Compound, Symmetry, Functional, Result
In4TeSe2S, P3m1, r²SCAN+rVV10, unit cell volume 242.6 Å³; number of formula units Z 1
MnZn3N, P4/mmm, PET-OMat-S (machine-learned potential), unit cell volume (5 atoms) 67.51 Å³
CaV2O6, C2/m, DFT-PBEsol, unit cell volume 261.8 Å³; number of formula units Z 2
ZnGeAs2, R3m, DFT-PBEsol, unit cell volume (hexagonal axes) 270.4 Å³; number of formula units Z 3
Ti3Te2O12, P321, DFT-r2SCAN, unit cell volume 623.7 Å³; number of formula units Z 3
BeCdGe2As4, I-4, r²SCANh, unit cell volume (16 atoms) 356.3 Å³
Cs2Sn2O3, I4/mmm, r²SCAN+rVV10, unit cell volume (56 atoms) 1427 Å³; volume per atom 25.48 Å³
tetragonal WO3, P4/ncc, DFT-HSE06, unit cell volume 219.3 Å³; number of atoms in the cell 16